{"formula": "ZrP₂O₇", "sg": "Pnnm", "case": "p-type transport", "xc": "r2SCAN + SOC", "S at carrier concentration 1e+18 cm⁻³ and T = 600 K [μV/K]": 748, "S at carrier concentration 1e+19 cm⁻³ and T = 600 K [μV/K]": 550, "S at carrier concentration 1e+20 cm⁻³ and T = 600 K [μV/K]": 353, "S at carrier concentration 1e+21 cm⁻³ and T = 600 K [μV/K]": 167}